Calculated properties

Within r2SCAN+rVV10, Fm-3m Na2S(111) on a F-43m AlAs(110) substrate is found to have an interface separation energy of 0.38 J/m^2, a closest atomic contact across the interface of 2.30 Å and an interface dipole barrier of -2.08 eV.

P6/mmm YGa2(11-20) on a Fm-3m Ag(110) substrate was studied in r2SCAN+rVV10, where its interface separation energy equals 2.00 J/m^2, its closest atomic contact across the interface equals 2.53 Å and its work function of the film minus that of the substrate equals 0.200 eV.

Within r2SCAN+rVV10, Fm-3m BaSe(100) on Pnnm FeSe2(010) is found to have an interface separation energy of 0.564 J/m^2, a closest atomic contact across the interface of 3.16 Å and an interface dipole barrier of -1.30 eV.

I-42d CuInSe2(103) on a P63/mmc LiNbO2(0001) substrate was studied in r2SCAN+rVV10, where its interface separation energy equals 0.78 J/m^2, its closest atomic contact across the interface equals 2.60 Å and its interface dipole barrier equals 3.52 eV.

Within r2SCAN+rVV10, Cmcm TiSi2(001) on a P-3m1 CaMg2As2(10-11) substrate (remark: this method failed a lab check: work of separation) is found to have an interface separation energy of 0.88 J/m^2.

P63/mcm Sc5Si3(10-10) on Pm-3m YMg(100) was studied in r2SCAN+rVV10, where its interface separation energy equals 2.23 J/m^2, its closest atomic contact across the interface equals 2.81 Å and its work function of the film minus that of the substrate equals 0.318 eV.

Within r2SCAN+rVV10, P-421m AgYTe2(001) on a P-1 HfZrO4(001) [baddeleyite (001)] substrate is found to have an interface separation energy of 0.95 J/m^2, a closest atomic contact across the interface of 2.16 Å and an interface dipole barrier of -0.39 eV.

Within r2SCAN+rVV10, the interface between Os(0001) and O-ended PdCoO2(0001) is found to have a work of interfacial separation per unit area of 3.60 J/m^2, a work of adhesion (capped at twice the metal surface energy) of 3.60 J/m^2, a Young contact angle θY of 91 ° and an interfacial spacing d of 2.02 Å.